{"compound": "MgAu5Te", "space_group": "P4/mmm", "method": "DFT-r2SCAN", "mean interband ε2 from 800 to 2500 nm": 42}
{"compound": "Mg2Pd3Al5", "space_group": "Cmc2_1", "method": "DFT-r2SCAN", "electrons per atom (filled shells, Pd 4d)": 9.4, "band centre from the Fermi level (filled shells, Pd 4d) [eV]": -4.21, "electrons per atom (filled shells, Al 3p)": 2.4, "band centre from the Fermi level (filled shells, Al 3p) [eV]": -3.64}
{"compound": "NbMo", "space_group": "P4/nmm", "method": "DFT-r2SCAN", "electrons per atom (filled shells, Nb 4d)": 4.2, "band centre from the Fermi level (filled shells, Nb 4d) [eV]": -2.01, "electrons per atom (filled shells, Mo 4d)": 5.2, "band centre from the Fermi level (filled shells, Mo 4d) [eV]": -2.24}
{"compound": "S0.84Si0.1Ge0.06 glass", "method": "a learned potential", "density [g/cm³]": 1.948, "number density [atoms/nm³]": 34.414, "mean coordination": 2.327}
{"compound": "Sb2TeS2", "space_group": "Pnma", "system": "temperature: 900, bands: hse06, carriers: holes, doping: 19", "method": "AMSET without the carriers' screening of phonons (r²SCAN's bands fitted to HSE06's, with spin-orbit coupling)", "Seebeck coefficient with 10¹⁹ holes per cm³ at 900 K by AMSET [μV/K]": 500, "peak power factor with holes at 900 K by AMSET [μW/(cm K²)]": 2.6, "peak power factor with holes at 900 K by AMSET along the best axis [μW/(cm K²)]": 3.5, "ratio of the best axis's peak power factor with holes at 900 K by AMSET to the worst axis's at that doping": 1.9, "peak figure of merit with holes at 900 K for an assumed lattice": 0.20}
{"compound": "D8m pentamolybdenum trisilicide", "method": "r²SCAN+rVV10", "ratio of the second-greatest to the greatest of the three principal plasma energies": 1, "share of sunlight that a flat surface absorbs [%]": 38, "transmittance of daylight through a film 10 nm thick [%]": 20, "plasmonic quality −ε1/ε2 at 633 nm": 0.00, "reflectance at 633 nm [%]": 55, "contrast of the reflectance between polarisations at 633 nm [points]": 5}
{"compound": "PtAg2", "space_group": "C2/m", "system": "(201) surface", "method": "r²SCAN+rVV10", "surface energy [J/m²]": 1.52}
{"compound": "Ra2CmF8", "space_group": "C2/m", "method": "DFT-r2SCAN", "electron density of states mass [m_e]": 4.6, "effective density of conduction states at 300 K [per cm³]": 2.5e+20, "distance to the conduction bottom of the other spin [eV]": 2.92, "hole mass [m_e]": 8.9, "hole density of states mass [m_e]": 6.4, "effective density of valence states at 300 K [per cm³]": 4e+20}
{"compound": "Mg4Ag3Ga4", "space_group": "C2/m", "method": "DFT-r2SCAN", "electrons outside the atoms per formula unit": 0.04}
{"compound": "BaGe7P12", "space_group": "R-3", "method": "DFT-r2SCAN", "static dielectric constant": 15.9}
{"compound": "Ba2Sb", "space_group": "I4/mmm", "method": "r²SCAN+rVV10", "mean Bader charge (Ba) [e]": 0.97, "mean Bader charge (Sb) [e]": -1.93}
{"compound": "V0.25Al0.75B2", "space_group": "P6/mmm", "system": "random alloy", "method": "DFT-r2SCAN", "mixing energy [meV/atom]": 17.9, "interaction parameter [eV per shared site]": 0.287, "density [g/cm³]": 3.68, "volume above Vegard's law [%]": -0.7}
{"compound": "Nb6NiAl", "space_group": "Pm-3", "method": "DFT-r2SCAN", "calculated band gap [eV]": 0.00}
{"compound": "Hf4Be2GeSiTe2", "space_group": "Imm2", "method": "r²SCAN+rVV10", "volume [Å³ per atom]": 19.0}
{"compound": "Tl2CdSnBr6", "space_group": "R3", "method": "r²SCAN+rVV10", "electron effective mass [electron masses]": 0.40}
{"compound": "CdCN2", "space_group": "R-3m", "system": "interstitial H, in the growth that favours it most", "method": "r²SCAN with HSE06 band edges", "formation energy with Fermi level in mid gap [eV]": 1.80}
{"compound": "Rb4H3I", "space_group": "Pm-3m", "method": "DFT-PBEsol", "mean electronic relative permittivity": 2.837, "long-wavelength refractive index (mean over directions)": 1.684, "birefringence (extraordinary less ordinary index)": 0.000}
{"compound": "VNi3Zn2", "space_group": "P4/mmm", "method": "DFT-r2SCAN", "permittivity at 633 nm (ε1)": -5.8, "permittivity at 633 nm (ε2)": 25}
{"compound": "Ti3O", "space_group": "P312", "method": "DFT-r2SCAN", "mean Bader charge (Ti) [e]": 0.50, "mean Bader charge (O) [e]": -1.49}
{"compound": "CdMg4S2Se3", "space_group": "Imm2", "method": "DFT-HSE06", "calculated smallest direct gap [eV]": 3.108}
{"compound": "Zr2Pt2GaAl", "space_group": "P-6m2", "system": "+4.5% shear, axes [1-100] and [0001]", "method": "DFT-r2SCAN", "calculated band gap [eV]": 0.00}
{"compound": "CdZnGe2P4", "space_group": "I-4", "system": "Zn on Cd's site, in the growth that favours it most", "method": "r²SCAN with HSE06 band edges", "formation energy with Fermi level at valence band top (charge 0) [eV]": -0.03}
{"compound": "Mn3NiH", "space_group": "P-4m2", "method": "DFT-r2SCAN", "density [g/cm³]": 6.87, "energy above competing phases [meV/atom]": 71, "cohesive energy [eV/atom]": 3.40, "states at Fermi level [per eV per atom]": 0.56}
{"compound": "LaPtAl2Ge", "space_group": "I4mm", "method": "DFT-r2SCAN", "interband ε2 (0.5 eV)": 24, "interband ε2 (0.75 eV)": 33, "interband ε2 (1 eV)": 30, "interband ε2 (1.25 eV)": 28, "interband ε2 (1.5 eV)": 22, "interband ε2 (2 eV)": 23}
{"compound": "Na3TbEr2S6", "space_group": "C2/m", "method": "r²SCAN shifted to the HSE06 gap", "remark": "4f levels left out", "onset of direct absorption at 1 per μm [eV]": 4.07, "calculated onset above band gap [eV]": 0.84, "onset of direct absorption at 10 per μm [eV]": 4.13, "direct absorption at 589 nm [per μm]": 0.00, "efficiency of an ideal solar cell 0.5 μm thick by direct absorption [%]": 0.0}
{"compound": "BeMg2Zn2Te5", "space_group": "R3m", "method": "DFT-PBEsol", "volume [Å³ per atom]": 28.7}
{"compound": "LiFe2Cl6", "space_group": "C2", "method": "r²SCAN+U+rVV10", "electron density of states mass [m_e]": 14, "effective density of conduction states at 300 K [per cm³]": 1.2e+21, "distance to the next conduction band of its spin [eV]": 0.02, "hole mass [m_e]": 34, "hole density of states mass [m_e]": 16, "effective density of valence states at 300 K [per cm³]": 1.6e+21}
{"compound": "Cu2As4S3Cl2", "space_group": "P2_1/m", "method": "r²SCAN+rVV10 shifted to the HSE06 gap", "refractive index at 589 nm (along b)": 2.73, "refractive index at 589 nm (nearly perpendicular to the bc plane)": 2.85, "refractive index at 589 nm (at 6° from c)": 2.91}
{"compound": "EuPt2Si2", "space_group": "I4/mmm", "method": "DFT-r2SCAN", "states at Fermi level with spin-orbit coupling [per eV per atom]": 0.78}
{"compound": "CdAsP", "space_group": "I2_12_12_1", "system": "at 600 kelvin", "method": "DFT-r2SCAN", "lattice thermal conductivity [W/(m K)]": 2.0, "isotopically pure lattice thermal conductivity [W/(m K)]": 2.0, "lattice thermal conductivity in 100 nm grains [W/(m K)]": 1.4, "lattice thermal diffusivity [mm²/s]": 1.2, "isochoric heat capacity [MJ/(m³ K)]": 1.70, "heat capacity weighted anharmonic linewidth percent of frequency": 3.5}
{"compound": "Y5Zn2Se2", "space_group": "Cmce", "method": "DFT-r2SCAN", "states at the Fermi level per eV per atom of its element (Y 4d)": 1.05, "states at the Fermi level per eV per atom of its element (Zn 3d)": 0.022, "states at the Fermi level per eV per atom of its element (Se 4p)": 0.042}
{"compound": "Mg4S2SeTe", "space_group": "P-4m2", "method": "revTPSS", "formation energy [eV per atom]": -1.26}